Computed values

* lanthanum vanadium selenide LaVSe4 (#88): AM05 volume of the conventional unit cell (24 atoms) 639.3 Å³
* Nb-V-Ru compound Nb5VRu6 (#71): r²SCAN volume of the conventional unit cell 368.2 Å³, number of formula units Z 2
* ordered In0.25Ga0.75N (#160): GGA-PBEsol volume of the conventional unit cell (hexagonal axes) 296.7 Å³, number of atoms in the cell 24
* rock-salt CsF (Fm-3m): r2SCAN0 volume of the conventional unit cell (8 atoms) 214.3 Å³
* Ba-Mg-Zn compound BaMg2Zn2 (#65): r²SCAN volume of the conventional unit cell 259.6 Å³, number of atoms in the cell 10
* strontium lead tin oxide Sr2PbSnO6 (#14): r2SCANh volume of the conventional unit cell (Z = 2) 276.7 Å³
* ordered Ti0.75Zr0.25C (#187): r²SCAN volume of the conventional unit cell (8 atoms) 86.54 Å³
* ordered Cd0.2Hg0.8Se0.8Te0.2 (#119): HISS volume of the conventional unit cell 597.4 Å³, number of atoms in the cell 20
* Ni-Al compound NiAl2 (#65): HSE volume of the conventional unit cell 157.4 Å³, number of formula units Z 4
* hafnium ruthenium bismuth phosphide Hf3Ru3BiP2 (#174): GGA-PBE volume of the conventional unit cell (Z = 1) 152.5 Å³
* Laves phase CsBi2: GGA-PBEsol volume of the conventional unit cell (Z = 8) 895.4 Å³, volume per atom 37.31 Å³
* Cu-Zn compound Cu4Zn3 (#12): GGA-PBEsol volume of the conventional unit cell 170.2 Å³, number of atoms in the cell 14
* WMo2STe2Se3 (#8): r2SCAN+rVV10 volume of the conventional unit cell 397.0 Å³, number of atoms in the cell 18, volume per atom 22.06 Å³
* In2GaAs2Sb (Imm2): GGA-PBEsol volume of the conventional unit cell 338.7 Å³, number of formula units Z 2
* Sc2Ti13Re4Os2B18 (#65): GGA-PBEsol volume of the conventional unit cell 817.4 Å³, number of atoms in the cell 78
* NaTl-type LiIn: GGA-PBE volume of the conventional unit cell 328.5 Å³, number of formula units Z 8
* rubidium tin fluoride RbSnF3 (#186): HSE volume of the conventional unit cell 291.5 Å³, number of formula units Z 2
* calcium silicide CaSi2 (#213): r²SCAN volume of the conventional unit cell (12 atoms) 257.2 Å³
* PbSiGe2 (#160): r²SCAN volume of the conventional unit cell (hexagonal axes) 316.2 Å³, number of formula units Z 3, volume per atom 26.35 Å³
* potassium vanadium molybdenum selenide KVMo2Se6 (#189): r²SCAN volume of the conventional unit cell 253.1 Å³, number of formula units Z 1
* ordered In0.4Ga0.6P (#160): GGA-PBEsol volume of the conventional unit cell (hexagonal axes, 30 atoms) 664.9 Å³, volume per atom 22.16 Å³
* Ba2ZnNAs (#11): GGA-PBEsol volume of the conventional unit cell 252.1 Å³, number of atoms in the cell 10, volume per atom 25.21 Å³
* Co-Zn-Al compound CoZn2Al6 (#189): r²SCAN volume of the conventional unit cell (9 atoms) 132.5 Å³, volume per atom 14.73 Å³
* CaAlF6 (Fm-3m): mBEEF volume of the conventional unit cell 536.2 Å³, number of formula units Z 4